Simulation summary

KCrF4 [P4/mbm] was studied in DFT (PBE), where its magnetisation μ0M in PBE equals 0.00 T.